According to r²SCAN, tetragonal AlBaSnZn2 (space group I4mm) has a distance to the convex hull of 34 meV atom⁻¹, a cohesion energy of 2.74 eV atom⁻¹, an electronic density of states at the Fermi level N(EF) of 0.34 per eV per atom, an unrenormalized Sommerfeld coefficient γ0 of 4.00 mJ/(mol K²), a crystallographic density Dx of 5.69 g/cm³ and a formation energy with SOC of -0.373 eV atom⁻¹.